Calculated properties

According to r²SCAN+D3(BJ), monoclinic WMoS₂Se₂ [Cm] has a unit cell volume of 231.2 Å³ and a number of atoms in the cell of 12.
At the r²SCAN+rVV10 level, rhombohedral Ca₂PtGa [R3m] shows a volume of the unit cell (hexagonal axes, 12 atoms) of 342.1 Å³.
According to LDA, cubic LiCu₃ [Pm3̄m] has a volume of the conventional unit cell of 43.19 Å³, a number of atoms in the cell of 4 and a volume per atom of 10.80 Å³.
At the MS2 level, tetragonal LaAu₅ [P4/mmm] shows a volume of the unit cell of 118.5 Å³ and a number of atoms in the cell of 6.
At the GGA-PBE level, orthorhombic Al₃AsSb₂ [Imm2] shows a conventional cell volume (Z = 2) of 335.5 Å³.
According to r²SCAN+rVV10, trigonal ZnSnO [P3m1] has a volume of the unit cell (Z = 4) of 200.2 Å³.
At the r²SCAN level, tetragonal NbRu₃Si₂ [P4/mmm] shows a unit cell volume of 80.63 Å³, a number of atoms in the cell of 6 and a volume per atom of 13.44 Å³.
According to r²SCAN, cubic NiPtGa₂ [Fm3̄m] has a unit cell volume of 216.3 Å³ and a number of formula units Z of 4.